{"compound": "CaMo6Se8", "space_group": "R-3", "method": "hybrid DFT (HSE06)", "calculated energy gap [eV]": 0.00}
{"compound": "Pb2STe", "space_group": "C2/m", "system": "(001) surface, 14.3 Å film", "method": "r²SCAN+rVV10", "calculated energy gap [eV]": 0.75}
{"compound": "barium yttrium nitride Ba3YN3", "space_group": "P-3, #147", "method": "DFT (r2SCAN)", "calculated energy gap [eV]": 0.00}
{"compound": "ordered Mg0.875Cd0.125", "space_group": "P-6m2, #187", "method": "OFR2", "calculated energy gap [eV]": 0.00}